First-principles data

When CaFe2O4-type BaEr2O4 is calculated with r2SCAN meta-GGA, the mean Bader basin volume (Ba) is 21.9 Å³, the mean Bader basin volume (Er) is 12.8 Å³ and the mean Bader basin volume (O) is 14.6 Å³.
We ran r2SCAN meta-GGA on Eu2H2BrCl (P4mm, tetragonal) and found that its mean Bader basin volume (Eu) is 19.7 Å³, its mean Bader basin volume (H) is 9.9 Å³, its mean Bader basin volume (Br) is 31.6 Å³ and its mean Bader basin volume (Cl) is 27.7 Å³.